Simulation summary

r2SCAN run on Os6BSi2 in P-62m finished: unit cell volume = 113.9 Å³, number of atoms in the cell = 9
LDA run on Li4OBr2 in I4/mmm finished: volume of the unit cell (Z = 2) = 194.0 Å³, volume per atom = 13.86 Å³
r2SCAN run on RbPd2Pb in R-3m finished: cell volume V (hexagonal axes) = 354.2 Å³, number of atoms in the cell = 12, volume per atom = 29.52 Å³
LDA run on TaLi5O5 in C2/m finished: unit cell volume (Z = 2) = 205.8 Å³, volume per atom = 9.353 Å³
MEAM (force field) run on L12 Co3V finished: conventional cell volume (4 atoms) = 44.78 Å³, volume per atom = 11.19 Å³
MEAM (force field) run on Fe3Ni in P2/m finished: conventional cell volume = 46.56 Å³, number of atoms in the cell = 4
r2SCAN run on Cd2Pb3Te5 in R-3m finished: volume of the unit cell (hexagonal axes) = 960.8 Å³, number of formula units Z = 3, volume per atom = 32.03 Å³
r2SCAN run on IrCdSr3O6 in R-3c finished: unit-cell volume (hexagonal axes, 66 atoms) = 938.5 Å³
r²SCAN+rVV10 run on InCsTe2 in C2/c finished: unit cell volume (Z = 16) = 2746 Å³, volume per atom = 42.90 Å³
PBE run on LuCr6Ga6 in P6/mmm finished: cell volume (13 atoms) = 191.0 Å³
PBEsol run on Li9SiGe2 in Immm (remark: doubtful) finished: unit cell volume (24 atoms) = 354.1 Å³, volume per atom = 14.75 Å³
MACE-MPA-0 (machine-learned potential) run on AuSc2LiO2Te2 in P-4m2 finished: volume of the unit cell = 145.5 Å³, number of atoms in the cell = 8
r2SCAN run on W2IrScY2O12 in P21 finished: conventional cell volume = 430.9 Å³, number of atoms in the cell = 36
PET-OMAD-S (machine-learned potential) run on W3Nb in Pm-3m finished: volume of the conventional unit cell (Z = 1) = 66.00 Å³, volume per atom = 16.50 Å³
r2SCAN run on LiCaAuSb in F-43m finished: unit cell volume (16 atoms) = 345.9 Å³
PBEsol run on NiPtGe2 in P21/m finished: unit-cell volume = 117.6 Å³, number of formula units Z = 2
PBE run on Mg in Im-3m finished: volume of the conventional unit cell (2 atoms) = 45.64 Å³
r2SCAN run on Pt4Fe in I4/m finished: volume of the conventional unit cell (Z = 2) = 148.5 Å³, volume per atom = 14.85 Å³
PBEsol run on TiMo11 in Cmmm finished: cell volume V (24 atoms) = 367.1 Å³
SevenNet-0+D3(BJ) (machine-learned potential) run on InAlAsSb in R3m finished: unit cell volume (hexagonal axes) = 686.1 Å³, number of formula units Z = 6
r2SCAN run on Sn4GeS5 in I4 finished: unit-cell volume = 483.8 Å³, number of atoms in the cell = 20
PBEsol run on Be3Hg5S6Se2 in P3m1 finished: unit cell volume (Z = 1) = 345.1 Å³
PBE0 run on MgIn2S4 in Imma finished: unit cell volume (28 atoms) = 618.8 Å³
PBEsol run on AlW3Mo2 in Cm finished: volume of the conventional unit cell (12 atoms) = 184.5 Å³